Task: estimate the rSCAN result for CaPbCl4 (P4/mmm).
Answer: unit cell volume 159.0 Å³ and number of formula units Z 1

Q: What does PBE give for MnCdAsI (P3m1)?
A: The unit cell volume is 101.0 Å³ and the number of formula units Z is 1.